Calculated properties

According to r²SCAN+rVV10, monoclinic zirconium tritelluride in P2₁/m (at 300 K) has a median vg of heat-carrying phonons along the direction of lowest κ of 1.1 km/s and a median lifetime of heat-carrying phonons along the direction of lowest thermal conductivity of 58 ps.
According to DFT (r2SCAN), tetragonal CuAl₃P₂Se₂ in P4̄m2 (at 300 K) has a median vg of heat-carrying phonons along the direction of lowest κ of 2.8 km/s and a median lifetime of heat-carrying phonons along the direction of lowest thermal conductivity of 140 ps.